Computed values

Crystal & Space group & Theory & Result \\
\hline
CrRhBr6 & C2, no. 5 & r2SCAN+U+rVV10 & J_s 0.17 T \\
Y2Co2In & Immm, no. 71 & DFT-r2SCAN & J_s 0.22 T; spin polarization ratio at the Fermi level -47 % \\
pentlandite-type Co8FeS8 & - & DFT-r2SCAN & J_s 0.049 T; spin polarization ratio at the Fermi level -30 % \\
EuPt4Ag & F-43m, no. 216 & DFT-r2SCAN & J_s 0.73 T; spin polarization ratio at the Fermi level 40 % \\
PuBrCl & P3m1, no. 156 & r2SCAN+rVV10 & J_s 0.82 T; spin polarization ratio at the Fermi level 100 % \\
Zr2Co3Ga5 & Ibam, no. 72 & DFT-r2SCAN & J_s 0.16 T; spin polarization ratio at the Fermi level 51 % \\
CeCd2 & P6/mmm & DFT-r2SCAN & J_s 0.22 T; spin polarization ratio at the Fermi level 32 % \\
BaMg2PtGa & P4/mmm, no. 123 & DFT-r2SCAN & J_s 0.080 T; spin polarization ratio at the Fermi level -15 % \\